Computed values

RuLuSi3 in P2/m, no. 10 by r2SCAN => total magnetic moment 0.00 μB per formula unit
TiFeCoSi in F-43m by r2SCAN => net magnetic moment 0.00 μB/formula unit
Fe3Pd2Co3 in P3m1, no. 156 by AM05 (remark: another spin order may be lower) => total magnetic moment per formula unit 13.30 μB
thallium magnesium chloride in Pnma, no. 62 by r2SCAN => total magnetic moment 0.00 μB per formula unit
LaNi4Al in P-6m2 by r2SCAN => M_tot per f.u. 0.00 μB
GdIr2 in Fd-3m by optB88-vdW => total magnetic moment 7.0 μB per formula unit
PrIrBr in P-3m1 by r²SCAN+rVV10 (remark: 4f moments left out) => M_tot per f.u. 0.00 μB
VHfSe3Te in Pm, no. 6 by r²SCAN+rVV10 (remark: another spin order may be lower) => magnetic moment 1.35 μB per formula unit
ZnAg4Tm in Cmc2_1, no. 36 by PBEsol (remark: 4f moments left out) => net moment 0.00 μB/formula unit
Sc4Ga2O in Fd-3m by r2SCAN => magnetic moment 1.77 μB/formula unit
Cs2NaCoF6 in R-3m by r²SCAN+rVV10 (remark: other calculations of this phase find no net moment) => total magnetic moment 4.0 μB per formula unit
Gd2BaTe4 in Pnma, no. 62 by r²SCAN+rVV10 => total magnetic moment 0.00 μB per formula unit